Computed values

Task: estimate the r2SCAN result for CuScSe2 in I-42d (remark: doubtful).
Answer: mh* (harmonic average over directions) 1.640 m₀

Task: estimate the HSE06 result for interstitial H in karrooite (MgTi2O5) in Cmcm (remark: further charges may be stable).
Answer: (+/0) donor level above the valence band 3.92 eV and (+/0) donor level below the conduction band 0.57 eV

Task: estimate the r²SCAN + SOC result for AgCuZrTe3 in C2/m (remark: The undoped crystal's own electrons and holes change the coefficient by 10 μV/K or more up to 10¹⁸ per cm³ at 300 K, up to 10¹⁹ at 600 K and up to 10²⁰ at 900 K, and the second set's often at heavier doping and lower temperature too. Those values hang on the gap, and on giving electrons and holes the same relaxation time. r2SCAN usually makes a gap too narrow. HSE06 gives these bands a gap of 0.54 eV).
Answer: Seebeck coefficient α at room temperature without doping 105 uV/K, Seebeck coefficient α at 600 K without doping 34 uV/K and Seebeck coefficient α at 900 K without doping 24 uV/K

Q: What does r²SCAN + SOC give for monoclinic CsRbPbS2 in C2/m?
A: The spin-splitting energy ΔE (VB) is 0.00 meV, the VB spin-splitting coefficient α is 0.00 eV Å, the energy separation of the spin-split conduction bands is 0.00 meV and the conduction-band spin-splitting constant α is 0.00 eV Å.

Q: What does r2SCAN give for YBiMoO6 in P-31c?
A: The magnitude of CQ(O) is 2.38 MHz and the highest-frequency O NQR line is 0.705 MHz.

Q: What does r2SCAN give for cubic PdRh5Te8 in F-43m?
A: The 4d-projected local density of states at the Fermi level per eV per palladium atom is 0.32, the 4d-projected local density of states at the Fermi level per eV per rhodium atom is 0.59, the 5s-projected local density of states at the Fermi level per eV per tellurium atom is 0.026 and the 5p-projected local density of states at the Fermi level per eV per tellurium atom is 0.41.

Task: estimate the r2SCAN result for LaPt2Ge in Cmcm.
Answer: modulus of elasticity in shear 15.6 GPa, Young's modulus (Y) 44.9 GPa, Poisson's ratio 0.44, density ρ 12.1 g/cm³, bulk modulus 123 GPa and universal anisotropy index A^U 11

Task: estimate the r2SCAN result for orthorhombic Zr2CuAs in Amm2.
Answer: electric field gradient (EFG) Vzz at copper nuclei 2.91 ×10²¹ V/m², asymmetry parameter η of the Cu EFG tensor 0.19, magnitude of CQ(Cu) 15.5 MHz, highest-frequency Cu NQR line 7.79 MHz, electric field gradient (EFG) Vzz at arsenic nuclei -3.67 ×10²¹ V/m² and asymmetry parameter η of the As EFG tensor 0.78

Task: estimate the r2SCAN result for trigonal SrCa2Te3 in P-3m1.
Answer: effective mass of electrons 0.36 m₀

Q: What does r²SCAN+rVV10 give for monoclinic Tl3GdS3 in P2_1/m?
A: The S 3p orbital occupancy per atom is 4.6 and the occupied S 3p band center relative to the valence band maximum is -1.99 eV.

Task: estimate the r2SCAN result for LaY2Au2Zn2Si4 in Immm.
Answer: real part of the relative permittivity at 633 nm 5.5 and ε2 at 633 nm 18

Task: estimate the r²SCAN+rVV10 result for Al2SiO5 (101) with a W (110) overlayer (remark: this method failed a lab check: a work of adhesion's change between two substrates).
Answer: ideal work of separation (W_sep) 1.24 J m-2, adhesion energy Wad (capped at twice the metal's surface energy) 1.24 J m-2 and Young contact angle θY 133 degrees